Calculated properties

Sc6AsS5 [C2/m] / r2SCAN meta-GGA / spectral width of the transparent region above the lowest plasmon frequency 0.00 eV / spectral bandwidth of optical hyperbolicity 0.00 eV / CIELAB chroma 46 / lightness index L* 62.5 / a* 26 / b* value 38
Sr3LaGe4O12 [Im-3m] / r2SCAN meta-GGA / spectral width of the transparent region above the lowest plasmon frequency 3.51 eV / spectral bandwidth of optical hyperbolicity 0.00 eV / CIELAB chroma 21 / lightness index L* 18 / a* -4 / b* value -20
Ac4AsS3 [Cmmm] / r2SCAN meta-GGA / spectral width of the transparent region above the lowest plasmon frequency 0.36 eV / spectral bandwidth of optical hyperbolicity 0.00 eV / CIELAB chroma 51 / lightness index L* 42 / a* 51 / b* value 0.0